Computed values

compound	space group	case	theory	remark	result
4H-SiC	P63mc	vanadium (V, which isn't a vacancy) on Si's site next to a vacancy of Si	HSE06	V_Si–v_Si(-4) may not be converged; V_Si–v_Si can rearrange into a lower defect	defect magnetic moment μ in the q = -4 state 1 μB
InP	-	complex formed by a phosphorus antisite on the indium site and a silicon dopant on an indium site (P(In)–Si(In))	HSE06	-	defect magnetic moment μ in the q = +3 state 0 μB; defect magnetic moment μ in the q = +2 state 1 μB; defect magnetic moment μ in the q = +1 state 0 μB
GaN	-	complex formed by an arsenic dopant on a nitrogen site and a phosphorus dopant on a nitrogen site (As(N)–P(N))	HSE06	-	defect magnetic moment μ in the q = +2 state 0 μB; defect magnetic moment μ in the q = +1 state 1 μB; defect magnetic moment μ in the q = 0 state 0 μB
alpha-quartz SiO2	-	complex formed by a nitrogen dopant on an oxygen site and a tin dopant on a silicon site (N(O)–Sn(Si))	HSE06	-	defect magnetic moment μ in the q = 0 state 1 μB